DFT results

Formula  Symmetry  Case  Functional  Remark  Result
SnY2CaO6  R-3  -  r²SCAN with spin–orbit coupling  -  valence-band spin splitting 0.00 meV; valence-band spin-splitting constant 0.00 eV Å; conduction-band spin splitting 0.00 meV; conduction-band spin-splitting coefficient α 0.00 eV Å
HfSiS (001)/cubic zinc sulfide (100) junction  -  -  r²SCAN+rVV10  this method failed a lab check: work of separation  work of separation 0.33 J/m²
NpCl4 (neptunium tetrachloride)  I4_1/amd  -  r²SCAN+rVV10  -  saturation magnetisation μ_0M_s 0.27 T
Na3HF2  Immm  uniaxially strained by +0.8% along [001]  PBEsol  -  static relative permittivity 6.5
Ir5CaSi3  P2_1/m  -  r2SCAN  -  average volume per atom 15.1 Å³ per atom
InGaZnO4 (IGZO)  P2/m  vacancy–W defect pair (V_In–W_In), modeled as an ordered alloy  HSE06  -  net magnetic moment of the defect with charge +2 2 μ_B; net magnetic moment of the defect with charge +1 1 μ_B; net magnetic moment of the defect with charge 0 0 μ_B; net magnetic moment of the defect with charge -1 1 μ_B
Ag2YLa  P4/mmm  -  r²SCAN+SOC  -  density of electronic states g(E) within roughly 0.2 eV on either side of the Fermi level 0.779 states/eV per atom; average Fermi velocity 4.447 10⁵ m/s
Ca2Ni2Rh3B4  Fmmm  -  r2SCAN  -  optical reflectivity R at 450 nm 42 %; optical reflectivity R at 550 nm 50 %; optical reflectivity R at 633 nm 53 %; optical reflectivity R at 650 nm 54 %
ditungsten carbide (010)/yttrium dodecaboride (111) junction  -  -  r²SCAN+rVV10  -  work of separation 5.10 J/m²; shortest film–substrate distance 1.73 angstrom; contact potential difference (CPD) -0.41 eV
Sr2Ir(OH)8  P21/c  -  r2SCAN  -  √⟨u_a²⟩ of O at 298 K 0.102 angstrom; O rms displacement from equilibrium along b, ⟨u_b²⟩^(1/2), at 298 K 0.106 angstrom; 298 K rms displacement ⟨u_c²⟩^(1/2) of oxygen atoms 0.107 angstrom; √⟨u_a²⟩ of H at 298 K 0.152 angstrom; H rms displacement from equilibrium along b, ⟨u_b²⟩^(1/2), at 298 K 0.169 angstrom; 298 K rms displacement ⟨u_c²⟩^(1/2) of hydrogen atoms 0.165 angstrom
Pd6Ba2SiP  R-3m  -  r2SCAN  -  bare intraband plasma frequency ħω_p 2.97 eV; minimum principal-axis bare plasma energy ħω_p,min 2.40 eV; lowest bulk plasmon energy 10.77 eV; solar absorptivity of the opaque material 51 %; VLT (10 nm film) 30 %; spectral width of the hyperbolic regime 0.00 eV
RbIF6  R-3m  -  PET-MAD-S 1.6 (machine-learned potential)  -  wavenumber of the lowest-lying optical phonon at the Brillouin zone centre (negative if imaginary) -54.54 1/cm
TiHf3O2N4  Ibca  (110) face  r2SCAN  -  E_surf 1.60 J/m²
amorphous Si–Mg–B–O–N (29.9 at.% Si, 5.6 at.% Mg, 1.9 at.% B, 51.3 at.% O and 11.3 at.% N)  -  -  r2SCAN  a learned potential made the glass  static relative permittivity 5.641
Al5InCaBa4  P-6m2  Si replacing Al (Si_Al) (4-fold site), 1 of 20 replaced  r²SCAN+SOC  -  density of electronic states g(E) within roughly 0.4 eV on either side of the Fermi level 0.529 states/eV per atom
Cu3AsTe4  I-42m  (112) face  r2SCAN  -  E_surf 0.31 J/m²